Simulation summary

crystal	space group	system	theory	remark	result
MnO(SO4)	P-1	-	r2SCAN+U	-	largest sphere-integrated spin magnetisation 3.04 μB
Sc5Sn3O	P63/mcm	-	r2SCAN+rVV10	-	volume per atom 19.8 Å3/atom
Sr2PdGa3	Pmm2	-	PET-OMAD-S (machine-learned potential)	-	min. optical phonon freq. at Γ (imag. as negative) 69.81 1/cm
TaMo6	R-3m	+2% biaxial strain in the (0001) plane, other dimensions held	EAM (force field)	without LO-TO splitting	ω_max(Γ) 237 1/cm
Cs2SnCl3Br	I4mm	-	r2SCAN	-	formation energy per atom -1.78 eV per atom
Al2NbVTe6	P1	-	r2SCAN+rVV10	-	formation energy per atom -0.50 eV per atom
Na2LiZr3Rh3Sn3	Imm2	-	MACE-MPA-0 (machine-learned potential)	-	bulk elastic modulus 114 GPa
CaMgVO4F	C2/c	-	r2SCAN	-	energy above the convex hull 0.0 meV per atom; E_coh 5.80 eV per atom; crystal density 3.34 g/cc
Ti4Cu3Au	P4mm	-	r2SCAN	-	interband ε_2 at 3 eV 14; interband ε_2 at 5 eV 10
TeO3	R-3c	temperature: 300, grain: 20	Boltzmann equation in r2SCAN	-	orientation-averaged phonon thermal conductivity at 300 K from r²SCAN Boltzmann transport calculations 59.92 W/m·K; minimum over directions of the lattice thermal conductivity κ_l at 300 K from r2SCAN Boltzmann transport 50.52 W/m·K; r2SCAN Boltzmann-transport lattice thermal conductivity anisotropy (highest/lowest direction) at 300 K 1.56; average relative linewidth ⟨Γ/ω⟩ at 300 K from the r2SCAN phonon Boltzmann equation 0.66 %; relative coherence contribution to the lattice thermal conductivity at 300 K (BTE, r2SCAN) 0.79 %; direction-averaged κ_L (r2SCAN, 300 K, 20 nm grains) 12.4 W/m·K
1T'-MoTe2(001)/thortveitite-type In2Si2O7(010) junction	-	-	r2SCAN+rVV10	-	shortest film–substrate distance 2.79 Å; interface dipole barrier -0.86 eV
LiScUS4	Imma	-	r2SCAN	-	distance between the nearest lithium and sulfur atoms 2.51 Å; distance between the nearest scandium and sulfur atoms 2.60 Å; distance between the nearest uranium and sulfur atoms 2.69 Å